compound	symmetry	method	Drude lifetime of the electrons at 300 K in r2SCAN, with any correction for spin-orbit coupling [fs]	phonon-limited resistivity at 77 K by Ziman's formula [μΩ cm]	plasma energy in r2SCAN, with any correction for spin-orbit coupling [eV]	rise of the phonon-limited resistivity with temperature at 300 K in r2SCAN, with any correction for spin-orbit coupling [% per K]	ratio of the highest to the lowest resistivity by direction in r2SCAN, with any correction for spin-orbit coupling	phonon-limited resistivity at 300 K along the best direction in r2SCAN, with any correction for spin-orbit coupling [μΩ cm]
Ca3MgO	Pm-3m	r²SCAN	19.7	2.44	3.88	0.366	1.00	16.45